| crystal | symmetry | method | unit cell volume (18 atoms) [Å³] | volume per atom [Å³] |
|---|---|---|---|---|
| Rb2YNp3O12 | P-1 | r²SCAN+U | 343.3 | 19.07 |